Simulation summary

r²SCAN gives ScZrTc4 (F-43m, cubic) (spin-orbit: if heavy) a logarithmic average phonon frequency ω_log of 13.1 meV, an intrinsic London penetration depth from r²SCAN, with any correction for spin-orbit coupling of 60 nm, a clean-limit coherence length (r2SCAN, with any SOC correction) of 8 nm, a relative width of the superconducting gap distribution on the Fermi surface in r2SCAN, with any spin-orbit coupling correction of 27 % and a λ_ep⟨(ħω)²⟩ in r²SCAN, including any correction for spin–orbit coupling of 439 meV².
r²SCAN gives Ti4CN2 (Cmmm) a logarithmic average phonon frequency ω_log of 39.2 meV and a r2SCAN product λ⟨ω²⟩ of EPC constant and mean square phonon frequency of 604 meV².